Simulation summary

- LiInZrS4 (space group Imma): r²SCAN hull distance 26 meV atom⁻¹, cohesive energy (E_coh) 4.46 eV atom⁻¹, crystallographic density Dx 3.67 g/cc
- Fm-3m RbCl(100) on Pn-3m SiC2N4(100): r2SCAN+rVV10 with HSE06 band edges valence band offset ΔEv (positive if lower in SiC2N4) -0.926 eV, conduction band offset ΔEc (positive if lower in SiC2N4) -0.197 eV
- ScIr3H (space group Pm-3m), gap: HSE06, wavelength: 365, period: 100, width: 30, height: 150: r2SCAN, with independent particles film n at 365 nm 3.97, imaginary part of the film's refractive index at 365 nm 3.48
- FeI2 (iron(II) iodide) (space group C2/m, #12): r2SCAN+U+rVV10 shear elastic modulus 11.3 GPa, Young's modulus E 28.6 GPa, Poisson's coefficient ν 0.27, crystallographic density Dx 5.30 g/cc, bulk modulus (K) 18.5 GPa, AU 2.0; vs measured: FeI2 (hexagonal, P-3m1): density 5.3 g/cm³ (298 K)
- KAuSeS (space group Pmc21, #26): LDA (remark: doubtful: it includes the strain energy of another functional's geometry) excess enthalpy over a mechanical mixture of P4/mbm KAuSe2 and P4/mbm KAuS2 3.024 meV atom⁻¹
- strontium chromium molybdenum oxide (Sr2CrMoO6) (space group C2/m, #12), (001) slab, terminated by a half-occupied layer of Cr over O: r2SCAN+U magnetic moment within the atomic spheres of the uppermost Cr atoms 2.05 Bohr magnetons, magnetic moment within the atomic spheres of the uppermost Mo atoms 0.43 Bohr magnetons
- Sr2NH (strontium nitride hydride) (space group R-3m, #166): r²SCAN one-dimensional r.m.s. amplitude of vibration of strontium atoms at 0 K 0.042 Å, one-dimensional r.m.s. amplitude of vibration of nitrogen atoms at 0 K 0.064 Å, one-dimensional r.m.s. amplitude of vibration of hydrogen atoms at 0 K 0.168 Å
- Cs2In2As2S, (110) film, about 12 Å thick (on the ordered crystal's own axes), with K for the outermost Cs: LDA ionization energy 3.69 eV
- CaInTe2 (space group P4/mmm): r2SCAN+rVV10 volume-normalised absorption cross-section of a small spherical particle in water over 400–700 nm 14 μm²/μm³, volume-normalised absorption cross-section of a small spherical particle in water over 700–1350 nm 14 μm²/μm³
- La-Ru-Al compound LaRuAl4 (space group Pmma, #51): r²SCAN La 5d projected DOS at the Fermi level (states/eV per La atom) 0.44, La 4f projected DOS at the Fermi level (states/eV per La atom) 0.079, Ru 4d projected DOS at the Fermi level (states/eV per Ru atom) 0.55, Al 3p projected DOS at the Fermi level (states/eV per Al atom) 0.27
- SrGdMnCrO6 (space group P21, #4): r2SCAN+U (remark: the magnetic order is undecided) net spin moment 0.70 μB per atom
- Ag3Sn(100) [Pmmn]/RbTbSe2(10-14) [R-3m]: r2SCAN+rVV10 (remark: this method failed a lab check: work of separation) ideal work of separation 0.580 J/m^2
- strontium magnesium cobalt oxide (Sr3MgCoO6) (space group C2/c, #15): r2SCAN+U average spin moment per Co atom including induced moments 1 Bohr magnetons
- lithium gallium scandium oxide (Li2GaScO4) (space group I-4, #82): HSE06+BSE binding energy E_bind of the lowest momentum-direct exciton 0.753 eV, E_opt (first bright exciton) 5.416 eV, index of refraction at 589 nm (excitons included) 1.863
- HoHg(110) [Pm-3m]/InSb(110) [F-43m]: r2SCAN+rVV10 (remark: this method failed a lab check: work of separation) ideal work of separation 1.54 J/m^2
- vanadium selenide (V2Se3) (space group P1, #1): r²SCAN theoretical smallest valence-to-conduction band separation at the same k-point 0.36 eV
- CaRhSi (space group P21/c): r²SCAN mean Ca Bader volume 13.3 Å3, mean Rh Bader volume 25.0 Å3, mean Si Bader volume 19.0 Å3
- Al2CS (space group I-42d, #122), substitutional Mg on the Al site (Mg_Al), growth conditions most conducive to defect formation: r2SCAN with HSE06 band edges (remark: further charges may be stable) defect formation energy at mid-gap 2.52 eV
- Ni4Ta2O9 (space group P-3c1): HSE06 theoretical smallest valence-to-conduction band separation at the same k-point 4.76 eV, theoretical band gap including spin-orbit coupling 4.60 eV
- Pm-3n Nb3Au(100) on Im-3m Li(100): r2SCAN+rVV10 ideal work of separation 2.18 J/m^2, shortest nearest-neighbor distance across the interface 2.49 Å, ΔΦ (Nb3Au relative to Li) 1.48 eV
- indium aluminum selenide (InAlSe3) (space group Cc, #9), (100) slab: r²SCAN (remark: may be polar) surface energy σ 0.37 J/m^2
- magnesium manganese oxide (MgMn4O8) (space group P-1, #2): r2SCAN+U electric field gradient (EFG) Vzz at magnesium nuclei -1.06 ×10²¹ V/m², EFG asymmetry parameter η at the Mg site 0.99, absolute value of the nuclear quadrupole coupling constant of magnesium 5.09 MHz, max. NQR freq. (Mg) 1.35 MHz
- MgH2Se2O8 (space group P21/c, #14): r²SCAN 1s-projected electron count per H site in the occupied bands 0.3, DOS-weighted average of E − E_VBM over occupied H 1s states -6.97 eV, 4p-projected electron count per Se site in the occupied bands 1.4, DOS-weighted average of E − E_VBM over occupied Se 4p states -5.43 eV, 2p-projected electron count per O site in the occupied bands 4.9, DOS-weighted average of E − E_VBM over occupied O 2p states -2.31 eV
- CsCrGe2Br8 (space group P-3): r2SCAN+U+rVV10 mean atomic volume 30.7 Å³/atom